{"formula": "(Ga2O3)0.653(SiO2)0.347 glass", "xc": "r²SCAN+rVV10", "remark": "a learned potential made the glass", "mass density ρm [g/cm^3]": 4.416, "Young's modulus [GPa]": 94.858, "avg. CN of cations": 4.474, "average bond length [Å]": 1.843, "energy of formation ΔEf [eV atom⁻¹]": -2.203}
{"formula": "tetragonal Mg2SnSiAs4", "sg": "#82", "case": "V_Mg defect, 2c position, (x, y, z) = (0, 0.5, 0.25)", "xc": "r²SCAN+rVV10 with HSE06 band edges", "remark": "further charges may be stable", "transition level ε(-1/+2) measured from the VBM [eV]": 0.48, "transition level ε(-1/+2) measured down from the CBM [eV]": 1.41, "transition level ε(-2/-1) measured from the VBM [eV]": 0.62, "transition level ε(-2/-1) measured down from the CBM [eV]": 1.27}
{"formula": "orthorhombic TiCr2NbO8", "sg": "#21", "case": "external pressure of 1.5 GPa", "xc": "GGA-PBEsol", "density of states within about 0.4 eV of the Fermi energy [states/eV per atom]": 0.302, "spin polarization near EF [%]": 98.27, "largest local magnetic moment (spin contribution) [Bohr magnetons]": 2.350}
{"formula": "P21/c MoO2(10-1) on P63/mmc SrCuAs(10-10)", "xc": "r²SCAN+rVV10", "shortest distance across the interface [Å]": 1.87, "dipole potential step across the interface [eV]": 1.09}